Formula  Space group  Theory  Result
hexagonal MoWB<sub>4</sub>  P-6m2, hexagonal  r²SCAN  cell volume 109.6 Å³; number of formula units Z 2
B2 rhodium aluminide  -  PBEsol  cell volume (Z = 1) 26.25 Å³